We ran DFT (r2SCAN) on Zr<sub>2</sub>VW [R-3m, No. 166] and found that its total magnetic moment per formula unit is 0.00 μB. We ran BLYP on Fe3Al [Fm-3m] and found that its total magnetic moment per formula unit is 5.98 μB. We ran hybrid DFT (HSE06) on kesterite copper zinc germanium sulfide [I-4, No. 82] and found that its total magnetic moment per formula unit is 0.00 μB. When Ba<sub>3</sub>P<sub>6</sub>O<sub>6</sub>N<sub>8</sub> [P-3, No. 147] is calculated with r2SCAN0, the total magnetic moment per formula unit is 0.00 μB.